Simulation summary

According to PBEsol, Ga7NP3Sb3 in R3m (at the lattice parameters of Ga7NP3As3) has a density of states within about 0.4 eV of the Fermi energy of 0.149 states/eV per atom.
According to r²SCAN with HSE06 band edges, a F_O center in HfSnSi2O7 in C2 (4c site (0.14, 0.19, 0.26), most favorable growth conditions for this defect) has a ΔEf(q = +1) with the Fermi energy at the VBM of -1.07 eV, a ΔEf(q = 0) with the Fermi energy at the VBM of 1.60 eV and a ΔEf(q = -1) with the Fermi energy at the VBM of 4.87 eV.
According to r²SCAN+rVV10, Ba6PS4 in Cmcm has a plasma energy of 0.67 eV, a root-mean-square Fermi velocity of 1.90 ×10⁵ m/s, a ρλ of 236 ×10⁻¹⁶ Ω m², a lowest plasma frequency ωp of 0.57 eV, a Drude plasma energy (maximum over directions) of 0.76 eV and a product of bulk resistivity and mean free path (ρ0λ) along the optimal axis of 179 ×10⁻¹⁶ Ω m².
At the r2SCAN level, antiperovskite lithium oxybromide shows a lattice contribution to the thermal conductivity at 300 K, maximized over direction (Boltzmann equation, r2SCAN functional) of 5.14 W/(m·K).
According to r²SCAN+rVV10 shifted to the HSE06 gap, Tl2Ca(SeO3)2 in C2/m has a RI at 589 nm (13° from the c axis) of 2.04, a n (E ∥ b, λ = 589 nm) of 2.15 and a refractive index at 589 nm in a direction 33° from the a axis of 2.17.
According to r²SCAN with HSE06 band edges, the BeTe(001)/Ho interface (remark: this method failed a lab check: a barrier's change between two contacts on one III–V crystal; this method failed a lab check: a barrier's change between two nitrides or other such compounds on Si or Ge; 4f levels left out) has an electron barrier height of 0.90 eV and a hole barrier height of 1.51 eV.
At the r2SCAN level, AgCd2GaO4 in I-42m shows a cell length a of 5.182 Å, a lattice parameter c of 8.829 Å, a ρ_calc of 6.534 g/cm3 and a mean nearest-neighbour (NN) spacing of 2.000 Å.
According to r2SCAN, jeremejevite (Al6(BO3)5F3) (calculated at 600 K) has a lattice thermal conductivity κL in the a direction of 5.3 W/(m·K), a lattice contribution to the b-axis thermal conductivity of 5.3 W/(m·K) and a lattice part of the thermal conductivity along c of 11 W/(m·K).
At the r2SCAN level, Ba2AgIn3Sn4 in P-4m2 shows an average QTAIM atomic volume of Ba of 30.3 Å^3, an average QTAIM atomic volume of Ag of 26.3 Å^3, an average QTAIM atomic volume of In of 28.0 Å^3 and an average QTAIM atomic volume of Sn of 33.2 Å^3.
According to r²SCAN+rVV10, C18H16B2F8N4 in P-1 has an occupation n_2p per C atom of 2.7, an occupied C 2p band center relative to the valence band maximum of -4.84 eV, an occupation n_1s per H atom of 0.7, an occupied H 1s band center relative to the valence band maximum of -5.41 eV, an occupation n_2p per B atom of 0.8 and an occupied B 2p band center relative to the valence band maximum of -5.83 eV.
According to HSE06, the Mn-for-Al or Mn-for-Ga substitution at the heterointerface of AlN on (0001)-oriented GaN (incorporated dose: 2.85x10^14 at/cm2) (remark: a nearly equal site gives another shift) has a segregation energy E_seg from the AlN interior of 0.04 eV and a change in the band discontinuities ΔEv and ΔEc (AlN minus GaN) of -0.23 eV.
According to r²SCAN+rVV10, LaIn2GaBr6 in R3 has a valence-band separation Ev1 − Ev2 of 0.17 eV.